Simulation summary

| Formula | Space group | observed | Functional | Result |
|---|---|---|---|---|
| CaCuIn3 | Pnma | - | DFT (r2SCAN) | energy above hull (E_hull) 43 meV per atom; atomization energy per atom 2.97 eV/atom; DOS at the Fermi level 0.31 per eV per atom; band-structure Sommerfeld coefficient γ_band 3.60 mJ/(mol K²); crystallographic density Dx 6.47 g/cm^3 |
| AlInV4C2 | P-6m2 | - | DFT (r2SCAN) | energy above hull (E_hull) 15 meV per atom; atomization energy per atom 5.49 eV/atom; DOS at the Fermi level 0.61 per eV per atom; band-structure Sommerfeld coefficient γ_band 11.52 mJ/(mol K²); crystallographic density Dx 6.11 g/cm^3 |
| Ag4TeS4 | I4/m | - | DFT (r2SCAN) | energy above hull (E_hull) 91 meV per atom; atomization energy per atom 2.85 eV/atom; DOS at the Fermi level 0.55 per eV per atom; band-structure Sommerfeld coefficient γ_band 11.79 mJ/(mol K²); crystallographic density Dx 5.34 g/cm^3; E_form (SOC) -0.007 eV/atom |
| Ni3Sn-type Ni3Zr | - | density = 8.3 g/cm³ | DFT (r2SCAN) | energy above hull (E_hull) 0.0 meV per atom; atomization energy per atom 5.35 eV/atom; DOS at the Fermi level 0.33 per eV per atom; band-structure Sommerfeld coefficient γ_band 3.08 mJ/(mol K²); crystallographic density Dx 8.65 g/cm^3 |
| Sr2PtAl | R3m | - | r2SCAN+rVV10 | energy above hull (E_hull) 28 meV per atom; atomization energy per atom 4.11 eV/atom; DOS at the Fermi level 0.79 per eV per atom; band-structure Sommerfeld coefficient γ_band 7.44 mJ/(mol K²); crystallographic density Dx 4.92 g/cm^3; E_form (SOC) -0.659 eV/atom |
| LiZn3F8 | Cm | - | DFT (r2SCAN) | energy above hull (E_hull) 55 meV per atom; atomization energy per atom 3.51 eV/atom; DOS at the Fermi level 0.26 per eV per atom; band-structure Sommerfeld coefficient γ_band 7.3 mJ/(mol K²); crystallographic density Dx 3.82 g/cm^3 |
| Al8Cu6Mg | R-3 | - | DFT (r2SCAN) | energy above hull (E_hull) 35 meV per atom; atomization energy per atom 3.78 eV/atom; DOS at the Fermi level 0.25 per eV per atom; band-structure Sommerfeld coefficient γ_band 8.7 mJ/(mol K²); crystallographic density Dx 4.65 g/cm^3 |
| CuFe2Ti3 | P4/mmm | - | DFT (r2SCAN) | energy above hull (E_hull) 27 meV per atom; atomization energy per atom 4.72 eV/atom; DOS at the Fermi level 0.77 per eV per atom; band-structure Sommerfeld coefficient γ_band 10.86 mJ/(mol K²); crystallographic density Dx 6.45 g/cm^3 |